DFT results

When NiCuZn [I4mm, tetragonal] is calculated with r²SCAN, the unit cell volume is 69.66 Å³ and the number of atoms in the cell is 6.
When LiLa2CuO2Se2 [P-4m2] is calculated with r²SCAN, the unit cell volume is 147.4 Å³ and the number of formula units Z is 1.